Computed values

We ran GGA-PBE on W2ZrN3 [#156] and found that its unit cell volume is 156.0 Å³ and its number of formula units Z is 2.